Computed values

| Crystal | Space group | Method | Result |
|---|---|---|---|
| CsAs4F13 | I-4 | r2SCAN | elastic constant (C16) -1.9 GPa |
| Ir5In2B4 | Cm | r2SCAN | elastic constant (C44) 62.4 GPa; elastic constant (C66) 51.1 GPa; elastic constant (C35) -6.7 GPa |